DFT results

compound, space group, functional, result
Ge4TeS3, Pm-3m, MS2, unit cell volume (8 atoms) 170.9 Å³; volume per atom 21.36 Å³
SrZnInGa2, C2, DFT-PBEsol, unit cell volume (Z = 2) 217.4 Å³
K2Sr7Te8, P-3m1, vdW-DF-cx, unit cell volume (Z = 1) 631.2 Å³
Na4Pt3, P4/mmm, DFT-PBEsol, unit cell volume 138.4 Å³; number of formula units Z 1
TeSe2, C2/m, PET-MAD-S 1.6+D3(BJ) (machine-learned potential), unit cell volume 170.5 Å³; number of atoms in the cell 6
Ge5S3Se7, P3m1, rev-vdW-DF2, unit cell volume 330.6 Å³; number of formula units Z 1
Ni21Ga2B6, Fm-3m, DFT-r2SCAN, unit cell volume 1116 Å³; number of formula units Z 4; volume per atom 9.620 Å³
ZrTaSn2Se8, P2/m, rVV10, unit cell volume 318.1 Å³; number of atoms in the cell 12; volume per atom 26.51 Å³
Tl2TeBr2Cl4, I4/m, r2SCAN+rVV10, unit cell volume (Z = 2) 528.8 Å³; volume per atom 29.38 Å³
FeCo2Pt4Ni, P2/m, EAM (force field), unit cell volume 102.3 Å³; number of formula units Z 1
LaScO3 (lanthanum scandium oxide), R-3c, SevenNet-0 (machine-learned potential), unit cell volume (hexagonal axes) 407.2 Å³; number of formula units Z 6; volume per atom 13.57 Å³
NaNd2CuS4, Cmcm, DFT-r2SCAN, unit cell volume (Z = 4) 755.2 Å³
Br (elemental bromine), Cmce, DFT (LDA), unit cell volume 204.8 Å³; number of atoms in the cell 8; volume per atom 25.60 Å³
Li2TaNbO4, Pmma, DFT-r2SCAN, unit cell volume (16 atoms) 152.2 Å³
Cu32Cd15PtO64, C2, r2SCAN+U, unit cell volume 2381 Å³; number of atoms in the cell 224; volume per atom 10.63 Å³
Co3Ge2Si, P6/mmm, r2SCAN+rVV10, unit cell volume 78.12 Å³; number of atoms in the cell 6
Hf2TiN, P6_3/mmc, MACE-MPA-0 (machine-learned potential), unit cell volume 130.6 Å³; number of formula units Z 2
rock-salt zirconium(III) nitride, -, PET-OMAD-S (machine-learned potential), unit cell volume 94.22 Å³; number of formula units Z 4; volume per atom 11.78 Å³
Mn3ZnC, Pm-3m, DFT-r2SCAN, unit cell volume (5 atoms) 62.60 Å³; volume per atom 12.52 Å³
Cu (copper), -, MS0, unit cell volume 44.62 Å³; number of atoms in the cell 4; volume per atom 11.16 Å³
NiAu4Ag, P4/mmm, PET-OMat-S (machine-learned potential), unit cell volume 99.93 Å³; number of formula units Z 1
K2TlTaS4, I-42m, DFT-r2SCAN, unit cell volume 465.8 Å³; number of atoms in the cell 16
C16H28Cl2N4PdS2, P-1, r2SCAN+rVV10, unit cell volume 521.0 Å³; number of atoms in the cell 53
Mn2CoPd9, P4/mmm, DFT-r2SCAN, unit cell volume 175.7 Å³; number of atoms in the cell 12